DFT results

Formula & Space group & System & Theory & Remark & Result \\
\hline
Rb$_2$Tl$_2$Te$_2$S & C2/m & - & r²SCAN+rVV10 & - & interband ε2 (3 eV) 5.8; interband ε2 (5 eV) 8.0 \\
Ti$_2$SiC & P4/mmm & -1% uniaxial strain along [100] & hybrid DFT (HSE06) & - & lowest optical phonon at the zone centre (negative if imaginary) -79.69 cm⁻¹ \\
Rb$_2$NaNF$_6$ & Fm$\bar{3}$m & - & evGW0+BSE & - & binding energy of the lowest direct exciton 2.482 eV; energy of the lowest bright exciton 4.272 eV; refractive index at 589 nm with excitons 1.702 \\
Y$_2$AgF$_7$ & R$\bar{3}$m & CB electrons & HSE06 + spin-orbit coupling & - & highest power factor over relaxation time (300 K) 4.3 ×10¹⁰ W/(m K² s); highest power factor over relaxation time (600 K) 10 ×10¹⁰ W/(m K² s); highest power factor over relaxation time (900 K) 16 ×10¹⁰ W/(m K² s) \\
AcPuO$_4$(OH)$_2$ & P$\bar{1}$ & - & r²SCAN+U & - & mean Bader charge (Ac) 2.42 e; mean Bader charge (Pu) 2.77 e; mean Bader charge (O) -1.07 e; mean Bader charge (H) 0.61 e \\
Hf2Ir5Pt & Pbam & - & DFT (r2SCAN) & - & formation energy -0.9 eV per atom \\
a-SiLaAlBON (24.8 at.% Si, 7.8 at.% La, 4.5 at.% Al, 4.1 at.% B, 27.6 at.% O and 31.1 at.% N) & - & - & r²SCAN+rVV10 & a learned potential made the glass & density 3.713 g/cm³; Young's modulus 125.365 GPa; mean coordination of the cations 4.496; mean bond length 1.968 Å; formation energy -2.085 eV/atom \\
CoHPO$_3$·H$_2$O & Pca2$_1$ & - & r²SCAN+U+rVV10 & - & electrons per atom (filled shells, O 2p) 5.1; band centre from the valence band top (filled shells, O 2p) -3.95 eV \\
ZrIr$_2$Pd & P4/mmm & on the lattice of ZrIr2Ni & DFT (r2SCAN) & - & lowest optical phonon at the zone centre (negative if imaginary) 142.8 cm⁻¹; resistivity from phonons at 300 K (in the basal plane) 7.994 μΩ cm; resistivity from phonons at 300 K (along c) 9.413 μΩ cm; electron-phonon coupling constant λ 0.258; electrons' mean free path at 300 K 12.78 nm \\
Zr2FeNiSb2 & R3m & - & DFT (r2SCAN) & - & energy above hull 0.0 meV/atom; cohesive energy 4.98 eV/atom; density 7.93 g/cm³; formation energy with spin-orbit coupling -0.676 eV/atom \\
Nb(100) contact to ML WSi$_2$N$_4$ & - & - & r²SCAN+rVV10 & the sheet didn't stay whole & unrelaxed work of separation 1.462 J/m²; spacing 2.632 Å; work function of the contact 3.646 eV; change of vacuum level on adding the sheet 0.028 eV \\
BaZn$_2$Si$_2$O$_7$ & Cmcm & $\mathrm{V_{Ba}}$ & r²SCAN with HSE06 band edges & further charges may be stable & emission width at 300 K (electron capture at charge -1) 0.78 eV \\
orthorhombic SiSe$_2$(110)/rhombohedral AgScO$_2$(11$\bar{2}$0) heterointerface & - & - & r²SCAN+rVV10 with HSE06 band edges & - & valence offset (film less substrate) -1.00 eV; conduction offset (film less substrate) -1.87 eV \\
YScAl & P-62m & - & DFT (r2SCAN) & - & reflectance (450 nm) 42 %; reflectance (550 nm) 51 %; reflectance (633 nm) 58 %; reflectance (650 nm) 58 % \\
K$_3$Cr$_3$TaSe$_8$ & R$\bar{3}$m & - & r²SCAN+rVV10 & - & states at Fermi level with spin-orbit coupling 0.16 per eV per atom \\
W(110)/CaF$_2$(110) stack & - & - & r²SCAN+rVV10 & this method failed a lab check: a work of adhesion's change between two substrates & work of separation 0.73 J/m²; work of adhesion (at most twice the metal's surface energy) 0.73 J/m²; contact angle 145 degrees \\
Mo$_2$TiTe$_6$ & R$\bar{3}$ & on the lattice of Hf2TiTe6 & r²SCAN+rVV10 & - & magnetic moment 0.5 μB per atom \\
a-Nb$_2$O$_5$ & - & $\mathrm{Pb_{Nb}}$, mean over sites & DFT (r2SCAN) & the same calculation in HSE06 failed its lab check; a learned potential made the glass & transition level above valence band (0/-1) 0.48 eV; transition level above valence band (-1/-2) 1.93 eV; transition level above valence band (-2/-3) 1.28 eV; transition level above valence band (-1/-3) 1.61 eV; transition level above valence band (0/-3) 1.23 eV \\
FeAg3F7 & Cmmm & - & WC & - & density of states within about 0.4 eV of the Fermi level 0.528 states/eV per atom; spin polarisation near the Fermi level 36.00 %; largest spin moment on one atom 3.971 μB \\
Mg$_6$Pd$_2$Cu & P$\bar{3}$m1 & - & DFT (r2SCAN) & - & quadrupole coupling size (Cu) 4.45 MHz; highest NQR line (Cu) 2.23 MHz \\
CmCl3 & P63/m & - & PBEsol+U & - & volume 24 Å³ per atom \\
CuAl3Sb2Te2 & P-4m2 & (118) surface & DFT (r2SCAN) & - & surface energy 0.5 J/m² \\
PdZn$_2$Al & P6$_3$/mmc & - & DFT (r2SCAN) & - & resistivity times mean free path along worst axis 16.4 ×10⁻¹⁶ Ω m² \\
CsTlTcBr$_6$ & C2 & - & r²SCAN+rVV10 & - & electron mass (along a) 6.5 m_e \\